RbK2TlBr6 (R3) / r2SCAN+rVV10 / V/N 37.9 Å^3/atom